DFT results

r²SCAN run on intermetallic RhPt2Al4 (space group R-3m, No. 166) finished: E_f = -1.12 eV atom⁻¹
r²SCAN run on cesium rubidium calcium hydride (CsRbCaH4) (space group I4mm, No. 107) finished: E_f = -0.44 eV atom⁻¹
HSE run on intermetallic Ag4CuZn5 (space group P4/mmm, No. 123) (remark: doubtful: it includes the strain energy of another functional's geometry) finished: E_f = -0.07 eV atom⁻¹
DFT-LDA run on plutonium boride (PuB12) (space group Fm-3m, No. 225) (remark: doubtful: it includes the strain energy of another functional's geometry) finished: E_f = -0.28 eV atom⁻¹